DFT results

CaY2Zn6 in P6/mmm by DFT-r2SCAN → distance to the convex hull 24 meV per atom, cohesive energy 2.51 eV per atom, electronic density of states at the Fermi level N(EF) 0.57 per eV per atom, bare Sommerfeld coefficient 12.06 mJ/(mol K²), density 5.56 g/cm³
Zr20Si13 in P2/m by DFT-r2SCAN → distance to the convex hull 58 meV per atom, cohesive energy 6.15 eV per atom, electronic density of states at the Fermi level N(EF) 0.46 per eV per atom, bare Sommerfeld coefficient 36.0 mJ/(mol K²), density 5.76 g/cm³
TaRhPt in Imm2 by DFT-r2SCAN → distance to the convex hull 69 meV per atom, cohesive energy 7.01 eV per atom, electronic density of states at the Fermi level N(EF) 0.60 per eV per atom, bare Sommerfeld coefficient 4.29 mJ/(mol K²), density 17.17 g/cm³, formation energy E_f calculated with spin–orbit coupling (SOC) -0.652 eV per atom
L21 Co2TaGa by DFT-r2SCAN → distance to the convex hull 0.0 meV per atom, cohesive energy 5.43 eV per atom, electronic density of states at the Fermi level N(EF) 0.18 per eV per atom, bare Sommerfeld coefficient 1.72 mJ/(mol K²), density 11.85 g/cm³, formation energy E_f calculated with spin–orbit coupling (SOC) -0.370 eV per atom
Ti3Zn in Pm-3m by DFT-r2SCAN → distance to the convex hull 22 meV per atom, cohesive energy 3.99 eV per atom, electronic density of states at the Fermi level N(EF) 0.91 per eV per atom, bare Sommerfeld coefficient 8.64 mJ/(mol K²), density 5.38 g/cm³
HfZrSn in P-62m by DFT-r2SCAN → distance to the convex hull 20 meV per atom, cohesive energy 5.58 eV per atom, electronic density of states at the Fermi level N(EF) 0.47 per eV per atom, bare Sommerfeld coefficient 3.30 mJ/(mol K²), density 9.52 g/cm³, formation energy E_f calculated with spin–orbit coupling (SOC) -0.482 eV per atom
PdIrTeO6 in P-31c by DFT-r2SCAN → distance to the convex hull 86 meV per atom, cohesive energy 4.17 eV per atom, electronic density of states at the Fermi level N(EF) 0.34 per eV per atom, bare Sommerfeld coefficient 7.11 mJ/(mol K²), density 8.21 g/cm³, formation energy E_f calculated with spin–orbit coupling (SOC) -0.782 eV per atom
Er2Mo2C3 in C2/m by DFT-r2SCAN → distance to the convex hull 34 meV per atom, electronic density of states at the Fermi level N(EF) 0.35 per eV per atom, bare Sommerfeld coefficient 5.74 mJ/(mol K²), density 9.22 g/cm³
Ca2Pd3GaSi4 in P-4m2 by DFT-r2SCAN → distance to the convex hull 29 meV per atom, cohesive energy 4.47 eV per atom, electronic density of states at the Fermi level N(EF) 0.35 per eV per atom, bare Sommerfeld coefficient 8.2 mJ/(mol K²), density 5.51 g/cm³
Sr4Pt2Au in R-3m by DFT-r2SCAN → distance to the convex hull 59 meV per atom, cohesive energy 3.89 eV per atom, electronic density of states at the Fermi level N(EF) 0.61 per eV per atom, bare Sommerfeld coefficient 10.01 mJ/(mol K²), density 7.66 g/cm³, formation energy E_f calculated with spin–orbit coupling (SOC) -0.714 eV per atom
LaPdGeP in P4/nmm by DFT-r2SCAN → distance to the convex hull 47 meV per atom, cohesive energy 4.90 eV per atom, electronic density of states at the Fermi level N(EF) 0.43 per eV per atom, bare Sommerfeld coefficient 4.04 mJ/(mol K²), density 6.74 g/cm³
Fe3NiP2 in Pmc2_1 by DFT-r2SCAN → distance to the convex hull 57 meV per atom, cohesive energy 4.56 eV per atom, electronic density of states at the Fermi level N(EF) 0.39 per eV per atom, bare Sommerfeld coefficient 5.46 mJ/(mol K²), density 7.29 g/cm³
TaMn3Pt12 in P4/mmm by DFT-r2SCAN → distance to the convex hull 11 meV per atom, cohesive energy 5.96 eV per atom, electronic density of states at the Fermi level N(EF) 0.64 per eV per atom, bare Sommerfeld coefficient 24.2 mJ/(mol K²), density 18.42 g/cm³, formation energy E_f calculated with spin–orbit coupling (SOC) -0.572 eV per atom
Zr9Mo4Ru in P63/mmc by DFT-r2SCAN → distance to the convex hull 33 meV per atom, cohesive energy 5.84 eV per atom, electronic density of states at the Fermi level N(EF) 0.78 per eV per atom, bare Sommerfeld coefficient 25.6 mJ/(mol K²), density 7.58 g/cm³
La2ScGa in P2_1/m by DFT-r2SCAN → distance to the convex hull 59 meV per atom, cohesive energy 4.03 eV per atom, electronic density of states at the Fermi level N(EF) 0.72 per eV per atom, bare Sommerfeld coefficient 6.76 mJ/(mol K²), density 5.88 g/cm³
Mg5Al7O16 in P2/m by DFT-r2SCAN → distance to the convex hull 56 meV per atom, cohesive energy 5.94 eV per atom, electronic density of states at the Fermi level N(EF) 0.22 per eV per atom, bare Sommerfeld coefficient 14.8 mJ/(mol K²), density 3.49 g/cm³
WP (tungsten phosphide) in P-6m2 by DFT-r2SCAN → distance to the convex hull 0.0 meV per atom, cohesive energy 6.10 eV per atom, electronic density of states at the Fermi level N(EF) 0.36 per eV per atom, bare Sommerfeld coefficient 1.68 mJ/(mol K²), density 12.34 g/cm³, formation energy E_f calculated with spin–orbit coupling (SOC) -0.390 eV per atom; vs experimental value: WP (MnP-type, Pnma): density = 12.3 g/cm³
Ta2PdSe2S4 in C2/m by r²SCAN+rVV10 → distance to the convex hull 0.0 meV per atom, cohesive energy 5.24 eV per atom, electronic density of states at the Fermi level N(EF) 0.15 per eV per atom, bare Sommerfeld coefficient 3.24 mJ/(mol K²), density 6.83 g/cm³, formation energy E_f calculated with spin–orbit coupling (SOC) -0.921 eV per atom
CuMn2O4 in Imma by r²SCAN+U → distance to the convex hull 25 meV per atom, electronic density of states at the Fermi level N(EF) 0.012 per eV per atom, bare Sommerfeld coefficient 0.21 mJ/(mol K²), density 5.36 g/cm³; vs experimental value: CuMn2O4 (Fd-3m): density = 5270 kg/m³
Ca6PdGe2 in P-62m by DFT-r2SCAN → distance to the convex hull 104 meV per atom, cohesive energy 3.27 eV per atom, electronic density of states at the Fermi level N(EF) 0.78 per eV per atom, bare Sommerfeld coefficient 16.56 mJ/(mol K²), density 3.28 g/cm³
MgIrSn4 in I4/mcm by DFT-r2SCAN → distance to the convex hull 88 meV per atom, cohesive energy 3.79 eV per atom, electronic density of states at the Fermi level N(EF) 0.45 per eV per atom, bare Sommerfeld coefficient 6.42 mJ/(mol K²), density 8.56 g/cm³, formation energy E_f calculated with spin–orbit coupling (SOC) -0.134 eV per atom
LaMgPt2Ga2 in P-3m1 by DFT-r2SCAN → distance to the convex hull 0.0 meV per atom, cohesive energy 4.76 eV per atom, electronic density of states at the Fermi level N(EF) 0.58 per eV per atom, bare Sommerfeld coefficient 8.16 mJ/(mol K²), density 9.77 g/cm³, formation energy E_f calculated with spin–orbit coupling (SOC) -0.967 eV per atom
Mn5Al in Cmmm by DFT-r2SCAN → distance to the convex hull 17 meV per atom, cohesive energy 3.40 eV per atom, electronic density of states at the Fermi level N(EF) 0.59 per eV per atom, bare Sommerfeld coefficient 8.40 mJ/(mol K²), density 5.68 g/cm³
BaAu2Al3 in C2/m by DFT-r2SCAN → distance to the convex hull 43 meV per atom, cohesive energy 3.84 eV per atom, electronic density of states at the Fermi level N(EF) 0.39 per eV per atom, bare Sommerfeld coefficient 5.58 mJ/(mol K²), density 7.55 g/cm³, formation energy E_f calculated with spin–orbit coupling (SOC) -0.594 eV per atom
Eu4NiRe2O12 in R3m by r²SCAN+U → distance to the convex hull 121 meV per atom, electronic density of states at the Fermi level N(EF) 0.64 per eV per atom, bare Sommerfeld coefficient 28.5 mJ/(mol K²), density 8.65 g/cm³, formation energy E_f calculated with spin–orbit coupling (SOC) -2.509 eV per atom
ThRu3Si2 in P6/mmm by DFT-r2SCAN → distance to the convex hull 56 meV per atom, cohesive energy 6.47 eV per atom, electronic density of states at the Fermi level N(EF) 0.52 per eV per atom, bare Sommerfeld coefficient 7.32 mJ/(mol K²), density 10 g/cm³, formation energy E_f calculated with spin–orbit coupling (SOC) -0.775 eV per atom
Sr2PtAg2 in Cmcm by DFT-r2SCAN → distance to the convex hull 47 meV per atom, cohesive energy 3.49 eV per atom, electronic density of states at the Fermi level N(EF) 0.39 per eV per atom, bare Sommerfeld coefficient 4.55 mJ/(mol K²), density 7.29 g/cm³, formation energy E_f calculated with spin–orbit coupling (SOC) -0.463 eV per atom
Mg4AgZn2 in R-3m by DFT-r2SCAN → distance to the convex hull 75 meV per atom, cohesive energy 1.88 eV per atom, electronic density of states at the Fermi level N(EF) 0.31 per eV per atom, bare Sommerfeld coefficient 5.18 mJ/(mol K²), density 4.11 g/cm³
CaAu6Al4 in P-6m2 by DFT-r2SCAN → distance to the convex hull 47 meV per atom, cohesive energy 3.87 eV per atom, electronic density of states at the Fermi level N(EF) 0.31 per eV per atom, bare Sommerfeld coefficient 7.9 mJ/(mol K²), density 11.06 g/cm³, formation energy E_f calculated with spin–orbit coupling (SOC) -0.521 eV per atom
CrTe3 (chromium tritelluride) in P-1 by r²SCAN+rVV10 → distance to the convex hull 127 meV per atom, cohesive energy 2.98 eV per atom, electronic density of states at the Fermi level N(EF) 0.21 per eV per atom, bare Sommerfeld coefficient 2.04 mJ/(mol K²), density 6.19 g/cm³, formation energy E_f calculated with spin–orbit coupling (SOC) -0.158 eV per atom
La6Ag2CN in P2_1/c by DFT-r2SCAN → distance to the convex hull 19 meV per atom, cohesive energy 4.65 eV per atom, electronic density of states at the Fermi level N(EF) 0.84 per eV per atom, bare Sommerfeld coefficient 19.8 mJ/(mol K²), density 6.67 g/cm³
BaCuGa2Si in Imm2 by DFT-r2SCAN → distance to the convex hull 82 meV per atom, cohesive energy 3.61 eV per atom, electronic density of states at the Fermi level N(EF) 0.29 per eV per atom, bare Sommerfeld coefficient 3.40 mJ/(mol K²), density 5.97 g/cm³